Calculated properties

We ran DFT (PBE) on Ni2PdGa2 [P3m1] and found that its unit cell volume is 71.80 Å³ and its number of formula units Z is 1.
When rhombohedral Ga4C3 [R-3m] is calculated with SevenNet-0 (machine-learned potential), the unit cell volume (hexagonal axes, Z = 3) is 271.3 Å³.
When tetragonal PbGe4Se3Te2 [I4mm] is calculated with DFT (r2SCAN), the unit cell volume (Z = 2) is 531.4 Å³.
We ran HISS on La4Al3GaO12 [P-1] and found that its unit cell volume is 219.1 Å³, its number of formula units Z is 1 and its volume per atom is 10.95 Å³.
We ran SevenNet-0 (machine-learned potential) on trigonal Sr2CuH6 [P-3m1] and found that its unit cell volume (Z = 1) is 108.3 Å³.
We ran DFT (PBE) on rhombohedral AgHF2 (silver bifluoride) [R-3m] and found that its unit cell volume (hexagonal axes, 12 atoms) is 179.9 Å³ and its volume per atom is 14.99 Å³.
When PbCd12Zn3Se16 [I-43m] is calculated with r2SCAN+rVV10, the unit cell volume is 1772 Å³ and the number of atoms in the cell is 64.
When orthorhombic NbNi3 [Pmmn] is calculated with B3LYP, the unit cell volume is 99.44 Å³ and the number of atoms in the cell is 8.
When sudovikovite (platinum diselenide) is calculated with rev-vdW-DF2, the unit cell volume is 61.75 Å³, the number of formula units Z is 1 and the volume per atom is 20.58 Å³.
When FePtPd6 [P4/mmm] is calculated with EAM (force field), the unit cell volume is 114.5 Å³ and the number of atoms in the cell is 8.
We ran DFT (r2SCAN) on tetragonal MnFe3PtB4 [P42mc] and found that its unit cell volume (18 atoms) is 163.6 Å³ and its volume per atom is 9.090 Å³.
When trigonal Na3CrI6 [P-31c] is calculated with DFT (r2SCAN), the unit cell volume is 733.4 Å³, the number of atoms in the cell is 20 and the volume per atom is 36.67 Å³.